First-principles data

At the r2SCAN level, Al3P2As (space group P3m1) shows a volume of the unit cell (6 atoms) of 128.1 Å³. According to MEAM (force field), fcc cobalt has a volume of the unit cell (4 atoms) of 44.28 Å³ and a volume per atom of 11.07 Å³. At the r2SCAN+rVV10 level, orthorhombic ZnFeAuSe3 (space group #18) shows a volume of the unit cell of 1637 Å³ and a number of formula units Z of 12. According to PBEsol, SnSeS (space group I212121) has a volume of the unit cell of 348.5 Å³ and a number of formula units Z of 4. At the PET-MAD-S 1.6 (machine-learned potential) level, tetragonal InAl2P3 (space group #119) shows a volume of the unit cell of 265.7 Å³ and a number of atoms in the cell of 12. According to MACE-MPA-0 (machine-learned potential), tetragonal MnPt5Zn4 (space group #123) has a volume of the unit cell (Z = 1) of 146.4 Å³. At the r2SCAN level, orthorhombic aluminum antimonate (AlSbO4) (space group #65) shows a volume of the unit cell of 122.4 Å³, a number of atoms in the cell of 12 and a volume per atom of 10.20 Å³. According to r2SCAN, cubic Ti2MoAl (space group #225) has a volume of the unit cell (16 atoms) of 254.1 Å³. At the r2SCAN+rVV10 level, orthorhombic Zn2I3Cl (space group #17) shows a volume of the unit cell (12 atoms) of 402.8 Å³. At the AM05 level, cubic Rb3ScCl6 (space group #225) shows a volume of the unit cell (Z = 4) of 1387 Å³. According to r2SCAN, orthorhombic V3SnN (space group #63) has a volume of the unit cell (20 atoms) of 275.6 Å³. At the MACE-MPA-0 (machine-learned potential) level, orthorhombic CoPt2 (space group #71) shows a volume of the unit cell of 85.98 Å³ and a number of atoms in the cell of 6. According to r2SCAN+rVV10, BiIr2AsS2 (space group P21) has a volume of the unit cell (Z = 2) of 215.3 Å³ and a volume per atom of 17.94 Å³. According to PBE+D3(BJ), Mo2SeTe3 (space group Pm) has a volume of the unit cell of 278.2 Å³ and a number of atoms in the cell of 12. According to r2SCAN+D3(BJ), trigonal CuAs2Se (space group #156) has a volume of the unit cell of 83.22 Å³ and a number of atoms in the cell of 4. At the optB88-vdW level, rocksalt thallous bromide (space group #225) shows a volume of the unit cell of 299.5 Å³, a number of formula units Z of 4 and a volume per atom of 37.43 Å³. At the MACE-MPA-0+D3(BJ) (machine-learned potential) level, trigonal Zr2SnS2Se4 (space group #156) shows a volume of the unit cell of 216.0 Å³, a number of atoms in the cell of 9 and a volume per atom of 24.00 Å³. At the r2SCAN level, triclinic Y7NbSi8O28 (space group #1) shows a volume of the unit cell of 561.4 Å³ and a number of atoms in the cell of 44. According to r2SCAN+U, RaVO3 (space group P63/mmc) has a volume of the unit cell (10 atoms) of 145.4 Å³. According to r2SCAN, orthorhombic SrTmCuSe3 (space group #63) has a volume of the unit cell of 574.6 Å³, a number of formula units Z of 4 and a volume per atom of 23.94 Å³. According to Stillinger-Weber (force field), orthorhombic ZnHg3S2TeSe (space group #44) has a volume of the unit cell of 845.9 Å³ and a number of formula units Z of 4. At the rev-vdW-DF2 level, tetragonal MgLi2SnTe4 (space group #82) shows a volume of the unit cell (Z = 2) of 525.9 Å³. At the PET-OMat-S (machine-learned potential) level, monoclinic Ga3Al2Bi3Sb2 (space group #5) shows a volume of the unit cell of 643.7 Å³ and a number of formula units Z of 2. According to OFR2, tetragonal NbAu2 (space group #139) has a volume of the unit cell (6 atoms) of 102.6 Å³. At the r2SCAN level, monoclinic ZrTa2O7 (space group #15) shows a volume of the unit cell (40 atoms) of 491.6 Å³. According to PET-MAD-S 1.6 (machine-learned potential), hexagonal Mo3TlTe3 (space group #176) has a volume of the unit cell (14 atoms) of 377.1 Å³. According to HSE06, Nb8Ni3Ru (space group C2/m) has a volume of the unit cell of 374.0 Å³, a number of formula units Z of 2 and a volume per atom of 15.58 Å³. According to r2SCAN, orthorhombic ThRu2P2 (space group #62) has a volume of the unit cell of 328.6 Å³ and a number of atoms in the cell of 20. According to r2SCAN, tetragonal Hf5Pd3 (space group #123) has a volume of the unit cell (8 atoms) of 152.7 Å³. At the PBEsol level, monoclinic Ta4Pt4SiGe3 (space group #6) shows a volume of the unit cell of 186.4 Å³ and a number of atoms in the cell of 12. At the PBEsol level, tetragonal W3Mo3Al2 (space group #115) shows a volume of the unit cell of 121.5 Å³ and a number of formula units Z of 1. At the PBEsol level, orthorhombic W9O22N2 (space group #65) shows a volume of the unit cell of 879.8 Å³ and a number of formula units Z of 2.